First-principles data

According to MS2, Au2 In1 Zn3 in No. 115 has a conventional cell volume of 114.5 Å³ and a number of atoms in the cell of 6. At the r²SCAN level, Co1 Ru2 Sn1 in No. 225 (remark: doubtful) shows a conventional cell volume of 236.7 Å³ and a number of formula units Z of 4. According to SevenNet-l3i5+D3(BJ) (machine-learned potential), Cd1 S5 Sr4 in No. 139 has a conventional cell volume of 513.0 Å³, a number of atoms in the cell of 20 and a volume per atom of 25.65 Å³. According to r²SCAN+rVV10, CaPb3Br8 in P-43m has a conventional cell volume of 386.4 Å³ and a number of formula units Z of 1. According to TPSS, ScY2P in R-3m has a conventional cell volume (hexagonal axes, Z = 3) of 327.9 Å³ and a volume per atom of 27.32 Å³. According to r²SCAN, Pt8 Ta1 in No. 139 has a conventional cell volume of 277.4 Å³ and a number of formula units Z of 2. According to r²SCAN+U, La1 O15 Sr4 Ti5 in No. 12 has a conventional cell volume of 601.5 Å³ and a number of formula units Z of 2. According to r²SCAN+rVV10, La2 Ni2 Te5 in No. 5 has a conventional cell volume of 3819 Å³ and a number of atoms in the cell of 144. According to GGA-PBE, PX-phase PbTiO3 has a conventional cell volume (Z = 8) of 613.6 Å³. At the LDA level, ordered In0.75Al0.25N in No. 160 shows a conventional cell volume (hexagonal axes) of 335.6 Å³ and a number of atoms in the cell of 24. At the HSE level, O1 Pt1 Sr2 in No. 166 shows a conventional cell volume (hexagonal axes, 12 atoms) of 268.2 Å³ and a volume per atom of 22.35 Å³. According to PET-OMat-S (machine-learned potential), S2 V3 in No. 155 has a conventional cell volume (hexagonal axes) of 215.7 Å³ and a number of formula units Z of 3.